Simulation summary

According to r2SCAN+U, the calcium nickel fluoride CaNiF6 [R-3] has an average phonon frequency of the Ca atoms of 205 cm^-1, an average phonon frequency of the Ni atoms of 402 cm^-1 and an average phonon frequency of the F atoms of 325 cm^-1.

At the DFT (r2SCAN) level, Ni5Al3 intermetallic [Cmmm] shows an average phonon frequency of the Ni atoms of 198 cm^-1 and an average phonon frequency of the Al atoms of 311 cm^-1.